Simulation summary

DFT-r2SCAN predicts that W3Be on top of SiO2 (remark: a learned potential made the glass) has an EWF of 4.065 eV and a vacuum work function of the separated metal slab of 4.318 eV.